DFT results

At the r2SCAN+rVV10 with HSE06 band edges level, interstitial H in Zn2TeSe (P3m1) (in the growth that favours it most) shows a defect formation energy with EF halfway between the VBM and CBM of 2.19 eV.